Crystal	Space group	System	Theory	Remark	Effective mass of electrons [m_e]
triclinic CsPbMnCl₆	P1, #1	-	r2SCAN+U+rVV10	-	2.70
triclinic CrPO₄	P-1, #2	-	r2SCAN+U	-	7.70
Os2OBr8	C2/m	-	r2SCAN+rVV10	-	3.20
Na2TaNbSe4	P-6m2	-	DFT-r2SCAN	-	0.59
monoclinic Ba₂FeCuO₄	C2/m, #12	at 4.5 gigapascals	DFT-PBEsol	doubtful	5.44
tetragonal CuCd₂GaS₄	I-42m, #121	ε = -1.5% along [001], all other strain components zero	DFT-PBEsol	-	0.11
triclinic C₉H₁₀O₄	P-1, #2	-	r2SCAN+rVV10	-	3.80
orthorhombic PbGa₂Se₂S₂	Cccm, #66	-	r2SCAN+rVV10	-	0.42
Ca2Ga2O5	Ima2	-2% biaxial strain in the (001) plane	DFT-PBEsol	-	0.33
monoclinic Sc₃BrCl₂I₆	Cm, #8	-	vdW-DF3-opt2	-	3.02
C9H8ClNO3	P-1	at 3 GPa	DFT (LDA)	-	2.53
YScGaN3	Imm2	-	LDA (VWN)	-	0.34
rhombohedral YCl₃	R-3c, #167	-	r2SCAN, without spin-orbit coupling, over all directions	-	1.14
rhombohedral LuAlH₆	R-3m, #166	at 8 gigapascals	optPBE-vdW	-	0.29
K2U3O8(IO3)4	P-1	-	DFT-r2SCAN	-	36.00
triclinic C₆H₈N₂O₆	P-1, #2	-	r2SCAN+rVV10	-	3.50
Ba2GeS2Se2	P21/m	-	DFT-PBEsol	-	0.44
beta-O	-	-	HSE12	doubtful	2.82
CaMgSe2	C2/m	-	DFT (LDA)	-	0.23
rhombohedral Pb₂HgI₄	R-3m, #166	-	r2SCAN+rVV10	-	0.36
Mg2HgZnSe3S	Cm	-	DFT-PBEsol	-	0.13
hexagonal Ba(ClO₄)₂·3H₂O	P6₃/m, #176	-	DFT-r2SCAN	-	0.56
trigonal CaMg₂S₃	P-3m1, #164	-	DFT (LDA)	-	0.48
CsAgSe	Cmcm	-	DFT-HSE06	-	0.45